At the DFT-LDA level, BaCu3O4 in Cmmm (remark: doubtful) shows a magnetic moment of 0.0 μB/atom.
According to r2SCAN+U, Sr4Fe3O10 in I4/mmm has a wavelength (dip in reflectance) of 700 nm and a reflectance (dip in reflectance) of 17 %.
At the r2SCAN meta-GGA level, TiTaSbO6 in P-1 shows an electron Frohlich coupling of 4.56, an electron polaron binding of 380 meV, a hole Frohlich coupling of 2.77, a hole polaron binding of 227 meV and a mean longitudinal polar phonon of 78 meV.
According to r2SCAN meta-GGA, Ti2VPtC in P4/mmm has an elastic constant (C11) of 396 GPa, an elastic constant (C12) of 97.6 GPa, an elastic constant (C13) of 105 GPa, an elastic constant (C33) of 417 GPa, an elastic constant (C44) of 75.3 GPa and an elastic constant (C66) of 118 GPa.
At the r2SCAN+rVV10 level, Cs3Sr2PaS6 in C2/m shows a hole mass (at 3° from a) of 2.4 m_e, a hole mass (along b) of 2.8 m_e and a hole mass (at 3° from the normal to the ab plane) of 4.1 m_e.
At the DFT (PBEsol) level, Sr2TiPtO6 in P4/mbm shows an energy relative to the I4/m order of 14.43 meV/atom.
At the r2SCAN meta-GGA level, CaGa2As2 in P6_3/mmc (at 300 K) shows a lattice thermal conductivity of 7.3 W/(m K), an isotopically pure lattice thermal conductivity of 7.4 W/(m K), a lattice thermal conductivity in 100 nm grains of 4.9 W/(m K), a lattice thermal diffusivity of 4.3 mm²/s, an isochoric heat capacity of 1.71 MJ/(m³ K) and a heat capacity weighted anharmonic linewidth percent of frequency of 0.93.
According to HSE06 hybrid DFT, cobalt(III) selenide in R-3 has a density of states within about 0.2 eV of the Fermi level of 0.169 states/eV per atom, a spin polarisation near the Fermi level of 34.18 % and a largest spin moment on one atom of 2.108 μB.